DFT results

With SevenNet-l3i5 (machine-learned potential), we obtain for Ru3Al [Immm, no. 71] (remark: doubtful: it relaxed to a cell whose proportions differ from the given one's by over 8%) a cell volume V of 110.6 Å³, a number of atoms in the cell of 8 and a volume per atom of 13.82 Å³.

With r²SCAN, we obtain for BaCu2GeS4 [I-42m, no. 121] a unit-cell volume of 343.2 Å³, a number of atoms in the cell of 16 and a volume per atom of 21.45 Å³.

With r2SCAN+rVV10, we obtain for NdSb2 [Cmce] a unit cell volume (Z = 8) of 702.2 Å³.

With PET-OMat-S (machine-learned potential), we obtain for cubic spinel copper chromite a cell volume (Z = 8) of 603.8 Å³ and a volume per atom of 10.78 Å³.

With GGA-PBE, we obtain for NaBiSn2O6 [P4mm] a cell volume V (10 atoms) of 140.1 Å³.

Calculations on K2AuBiI6 [Fm-3m, no. 225] with PET-OMAD-S (machine-learned potential) yield a volume of the conventional unit cell of 1653 Å³ and a number of atoms in the cell of 40.

With PBE+D3(BJ), we obtain for 1T-hafnium disulfide [P-3m1, no. 164] a unit cell volume of 64.53 Å³ and a number of atoms in the cell of 3.

With r2SCAN+rVV10, we obtain for Na2Sr2USe6 [C2/m] a unit cell volume of 640.0 Å³ and a number of atoms in the cell of 22.

With r²SCAN, we obtain for SrCaAg [C2/m, no. 12] a unit cell volume of 425.8 Å³ and a number of atoms in the cell of 12.

Calculations on CoCu3 [R-3m, no. 166] with MEAM (force field) yield a cell volume V (hexagonal axes, 12 atoms) of 140.2 Å³.

With GGA-PBEsol, we obtain for MnFe4 [Fmmm, no. 69] a conventional cell volume of 215.5 Å³ and a number of atoms in the cell of 20.

With vdW-DF3-opt2, we obtain for NbF5 [C2/m] a volume of the conventional unit cell (Z = 8) of 678.7 Å³.

With r²SCAN, we obtain for RbKSr2Sb2 [P4mm, no. 99] a unit cell volume of 271.1 Å³, a number of formula units Z of 1 and a volume per atom of 45.18 Å³.

Calculations on CaHgO2 [R-3m, no. 166] with r2SCAN+rVV10 yield a cell volume (hexagonal axes) of 203.5 Å³ and a number of formula units Z of 3.

With GGA-PBEsol, we obtain for YScTe6 [Amm2, no. 38] a cell volume (Z = 2) of 452.0 Å³.

With GGA-PBEsol, we obtain for InGaSe3 [P63/mmc, no. 194] a cell volume V (10 atoms) of 245.7 Å³.